DFT results

Within HSE, the (C_O–F_O) defect complex in low quartz (SiO2) (remark: C_O–F_O(+1) has rearranged away from the named sites) is found to have a metastable transition level above valence band (+2/+1) of 0.91 eV and a metastable transition level below conduction band (+2/+1) of 6.87 eV.
Within PBE0, the (S_O–N_i) defect complex in baddeleyite-type HfO2 (remark: S_O–N_i(+3) can rearrange into a lower defect; S_O–N_i can rearrange into a lower defect; a level of S_O–N_i may be missing) is found to have a metastable transition level above valence band (+4/+3) of 1.49 eV.
C on Al's site next to Zr on Al's site in alpha-Al2O3 [R-3c] was studied in r²SCAN (remark: C_Al–Zr_Al(-2) has rearranged away from the named sites; the host may rearrange around C_Al–Zr_Al(-2)), where its metastable transition level above valence band (-1/-2) equals 4.71 eV.
The (Vac_O–Vac_O) defect complex in monoclinic Ga1 In1 O4 Zn1 [P2/m] (modeled as an ordered alloy) was studied in HSE (remark: v_O–v_O(+4) may not be converged), where its metastable transition level above valence band (+4/+3) equals 2.23 eV and its metastable transition level below conduction band (+4/+3) equals 0.76 eV.